Calculated properties

r²SCAN+rVV10 run on amorphous Si–Al–B–O–N (31.1 at.% Si, 7.9 at.% Al, 2.5 at.% B, 20.5 at.% O and 38.1 at.% N) (remark: a learned potential made the glass) finished: mass density = 2.945 g/cm^3, elastic modulus = 192 GPa, average cation coordination = 4.02, mean bond distance = 1.729 Å, energy of formation = -1.67 eV per atom
r²SCAN+rVV10 run on amorphous In25.6Sn10.7Zn1.9O61.8 (remark: a learned potential made the glass) finished: mass density = 6.703 g/cm^3, elastic modulus = 105.234 GPa, average cation coordination = 5.652, mean bond distance = 2.126 Å, energy of formation = -1.758 eV per atom
r²SCAN+rVV10 run on TaNF2 in Cmcm finished: ρ = 7.36 g/cm^3, atomisation energy per atom = 6.08 eV per atom
r2SCAN run on InB3O6 in Ibam finished: ρ = 4.37 g/cm^3, decomposition energy ΔE_d (compound minus competing phases) = 91 meV per atom, atomisation energy per atom = 6.13 eV per atom
r²SCAN+rVV10 run on SrB2O3F2 in P31m finished: ρ = 4.179 g/cm^3, average nearest-neighbor distance = 1.607 Å, a-axis lattice constant = 4.446 Å, cell length c = 4.531 Å, avg. NN distance at the Sr site (3 neighbors) = 2.561 Å
r2SCAN run on PtPdFe2 in I-4m2 finished: ρ = 12.38 g/cm^3, average nearest-neighbor distance = 2.658 Å, average bond length from Pt to its 12 closest atoms = 2.697 Å, average bond length from Pd to its 12 closest atoms = 2.697 Å
r²SCAN+rVV10 run on Sr4Ba3O7 in R-3m finished: ρ = 5.57 g/cm^3, decomposition energy ΔE_d (compound minus competing phases) = 22 meV per atom, atomisation energy per atom = 5.39 eV per atom
r2SCAN run on Co3Ti in I4/mmm finished: ρ = 7.88 g/cm^3, decomposition energy ΔE_d (compound minus competing phases) = 75 meV per atom, atomisation energy per atom = 4.85 eV per atom, D(E_F) = 0.82 per eV per atom
r2SCAN run on Nb4Zr5In5N6 in P3m1 finished: ρ = 7.86 g/cm^3, atomisation energy per atom = 5.81 eV per atom, D(E_F) = 0.355 per eV per atom
BEEF-vdW run on PdZrLi in P4/nmm finished: ρ = 6.34 g/cm^3, D(E_F) = 0.46 per eV per atom
r2SCAN run on CdNaCsS2 in I-4m2 finished: ρ = 3.93 g/cm^3, decomposition energy ΔE_d (compound minus competing phases) = 6 meV per atom, atomisation energy per atom = 2.90 eV per atom
r2SCAN run on Co4Si3 in P21 finished: ρ = 7.14 g/cm^3, decomposition energy ΔE_d (compound minus competing phases) = 34 meV per atom, atomisation energy per atom = 5.08 eV per atom, D(E_F) = 0.28 per eV per atom
r²SCAN+U run on NbNi2O5 in P1 finished: ρ = 5.86 g/cm^3
r2SCAN run on Al3CuO5 in P-1 finished: ρ = 4.43 g/cm^3, decomposition energy ΔE_d (compound minus competing phases) = 38 meV per atom, atomisation energy per atom = 6.02 eV per atom
rev-vdW-DF2 run on SbTeCl in F-43m finished: ρ = 4.81 g/cm^3, decomposition energy ΔE_d (compound minus competing phases) = 63 meV per atom
r²SCAN+rVV10 run on IrScS3 in R-3 finished: ρ = 6.02 g/cm^3, decomposition energy ΔE_d (compound minus competing phases) = 112 meV per atom, atomisation energy per atom = 5.46 eV per atom
r²SCAN+rVV10 run on Cd6Te5S in P31m finished: ρ = 5.67 g/cm^3, decomposition energy ΔE_d (compound minus competing phases) = 13 meV per atom, atomisation energy per atom = 2.51 eV per atom
r2SCAN run on UMgPbBa3O9 in P4/nmm finished: ρ = 7.49 g/cm^3, decomposition energy ΔE_d (compound minus competing phases) = 14 meV per atom, atomisation energy per atom = 5.61 eV per atom
r²SCAN+rVV10 run on Sn2Er2O7 in Fd-3m finished: ρ = 8.29 g/cm^3, decomposition energy ΔE_d (compound minus competing phases) = -52 meV per atom
r2SCAN run on Sn3Co6TiZr2 in Immm finished: ρ = 8.745 g/cm^3, average nearest-neighbor distance = 2.644 Å, a-axis lattice constant = 4.379 Å, cell length b = 6.203 Å, cell length c = 13.14 Å, average bond length from Zr to its 8 closest atoms = 2.711 Å
a learned potential run on amorphous Al–Si–La–O–N (16.9 at.% Al, 14.4 at.% Si, 9.9 at.% La, 38.9 at.% O and 20 at.% N) finished: mass density = 3.958 g/cm^3, atomic density (N) = 76.089 atoms/nm³, mean coordination of the cations = 4.835
r²SCAN+rVV10 run on amorphous Sn16.5Ga13.9In6.2O63.3 (remark: a learned potential made the glass) finished: mass density = 6.191 g/cm^3, elastic modulus = 127.302 GPa, average cation coordination = 5.349, mean bond distance = 2.027 Å, energy of formation = -1.845 eV per atom
r²SCAN+rVV10 run on MoYSe3 in P-1 finished: ρ = 5.86 g/cm^3, decomposition energy ΔE_d (compound minus competing phases) = 97 meV per atom, atomisation energy per atom = 5.03 eV per atom, D(E_F) = 0.09 per eV per atom
HSE06 run on Au2CaBa3O4Cl2 in Pm finished: ρ = 5.592 g/cm^3, average nearest-neighbor distance = 2.351 Å, a-axis lattice constant = 7.231 Å, cell length b = 4.153 Å, cell length c = 9.982 Å, lattice angle β of the conventional cell = 103.7 deg
r2SCAN run on Ni2ZrMg in P4/mmm, P4/mmm order with 67% unlike pairs finished: ρ = 6.427 g/cm^3, average nearest-neighbor distance = 2.694 Å
r²SCAN+rVV10 run on TlKBr4 in P212121 finished: ρ = 4.72 g/cm^3, decomposition energy ΔE_d (compound minus competing phases) = -25 meV per atom, atomisation energy per atom = 2.61 eV per atom
r2SCAN run on Co3GaGe3 in P-1 finished: ρ = 8.10 g/cm^3, decomposition energy ΔE_d (compound minus competing phases) = 78 meV per atom, atomisation energy per atom = 4.13 eV per atom, D(E_F) = 0.10 per eV per atom
r2SCAN run on ZnPt3 in Cmmm finished: ρ = 18.25 g/cm^3, average nearest-neighbor distance = 2.736 Å, a-axis lattice constant = 5.605 Å, cell length b = 7.556 Å, cell length c = 2.796 Å, avg. NN distance at the Zn site (12 neighbors) = 2.757 Å
r²SCAN+rVV10 run on amorphous Al–B–O–N (30.3 at.% Al, 12.4 at.% B, 44.2 at.% O and 13.2 at.% N) (remark: a learned potential made the glass) finished: mass density = 2.860 g/cm^3, elastic modulus = 150.681 GPa, average cation coordination = 4.027, mean bond distance = 1.738 Å, energy of formation = -2.559 eV per atom
PBEsol run on NdTeSe2O in P4/nmm finished: ρ = 6.719 g/cm^3, average nearest-neighbor distance = 2.536 Å, a-axis lattice constant = 4.049 Å, cell length c = 13.44 Å, avg. NN distance at the Nd site (4 neighbors) = 2.326 Å
r²SCAN+rVV10 run on orthorhombic SnSrO3 in Pnma finished: ρ = 6.43 g/cm^3, decomposition energy ΔE_d (compound minus competing phases) = -53 meV per atom, atomisation energy per atom = 5.36 eV per atom [experiment: density = 6.56 g/cm³ (orthorhombic, powder, X-ray density)]
r²SCAN+rVV10 run on amorphous Ta22.1Zn11.4O66.6 (remark: a learned potential made the glass) finished: mass density = 7.260 g/cm^3, elastic modulus = 90.416 GPa, average cation coordination = 5.300, mean bond distance = 1.974 Å, energy of formation = -2.700 eV per atom